First-principles data

MoMgO4 [I41/amd], p-type carriers by r²SCAN + SOC -> S (300 K, doping 1e+18 cm⁻³) 794 μV K⁻¹, S (300 K, doping 1e+19 cm⁻³) 596 μV K⁻¹, S (300 K, doping 1e+20 cm⁻³) 400 μV K⁻¹, S (300 K, doping 1e+21 cm⁻³) 212 μV K⁻¹
ZnCaBaTe3 [Cmcm], conduction electrons by HSE06 + SOC -> S (300 K, doping 1e+18 cm⁻³) -384 μV K⁻¹, S (300 K, doping 1e+19 cm⁻³) -196 μV K⁻¹, S (300 K, doping 1e+20 cm⁻³) -61 μV K⁻¹